Computed values

| Compound | Symmetry | Theory | Result |
|---|---|---|---|
| triclinic ordered GaI0.5Br0.5 | P-1 | r²SCAN+D4 | distance from the holes' edge to the other spin's 0.00 eV |
| cubic CdO2 | - | a calculation of effective masses (r²SCAN on HSE06's structure, without spin-orbit coupling) | distance from the holes' edge to the other spin's 0.00 eV; mean mass of the heavier carrier in r2SCAN 2.83 mₑ |